First-principles data

La₃Ag (P4/mmm, no. 123)
functional: r²SCAN
elastic constant C11: 49.8 GPa
elastic constant C12: 17.3 GPa
elastic constant C13: 24.4 GPa
elastic constant C33: 33.1 GPa
elastic constant C44: 22.8 GPa
elastic constant C66: 13.6 GPa

Cu₂Ru₃O₈(100) slab (C2/m, no. 12), terminated by Cu over 3 O
functional: r²SCAN
magnetization integrated within the sphere around each topmost Cu atom: 0.05 Bohr magnetons

Ca₂NbMoO₆ (C2/m, no. 12)
functional: r²SCAN
average spin moment ms per Mo site including the moments it induces: 2.87 Bohr magnetons

Cd₂SeTe (110)–rhenium interface
functional: r²SCAN
interface energy: 1.55 J/m2

Ag₂Cr₂TiSe₆ (P3̄1m, no. 162)
functional: r²SCAN
bulk elastic modulus: 64 GPa

monoclinic Lu₂O₃ (C2/m, no. 12)
functional: G₀W₀@r2SCAN
calculated Eg,dir − Eg (G0W0, no excitonic effects): 0.00 eV

FeInHf2O6 (P6/mmm)
functional: r2SCAN+U
mass density: 6.14 g cm⁻³
decomposition energy ΔEd (compound minus competing phases): 388 meV per atom
total DOS at the Fermi energy: 0.06 per eV per atom

Cs₂USeBr₅ (I4mm, no. 107)
functional: r2SCAN+U
electron density-of-states effective mass: 10 m_e
effective density of states in the conduction band at room temperature: 8.3e+20 per cm³
gap to the next-higher conduction band in the same spin channel: 0.00 eV
mh: 3.0 m_e
hole density-of-states effective mass: 4.2 m_e
Nv at room temperature: 2.2e+20 per cm³

Rb₃Y₂PaTe₆ (C2/m, no. 12)
functional: r2SCAN+rVV10
distance between the nearest yttrium and tellurium atoms: 3.11 angstrom
distance between the nearest protactinium and tellurium atoms: 3.15 angstrom
distance between the nearest rubidium and tellurium atoms: 3.59 angstrom

Ta₅W₄(109) slab (I4/mmm, no. 139)
functional: r²SCAN
specific surface energy: 3.0 J/m2

YZnAsS (R3̄m, no. 166)
functional: r²SCAN
Vzz at the Y nucleus: 5.99 ×10²¹ V/m²
η of the EFG at Y: 0.00
Vzz at the Zn nucleus: -0.53 ×10²¹ V/m²
η of the EFG at Zn: 0.00
magnitude of the Zn quadrupole coupling constant: 1.57 MHz
highest pure quadrupole resonance frequency of zinc: 0.471 MHz

CdAu₂F₈ (P4/mcc, no. 124)
functional: r²SCAN
per-axis rms displacement of Cd atoms from equilibrium at 298 K: 0.103 angstrom
per-axis rms displacement of Au atoms from equilibrium at 298 K: 0.102 angstrom
per-axis rms displacement of F atoms from equilibrium at 298 K: 0.141 angstrom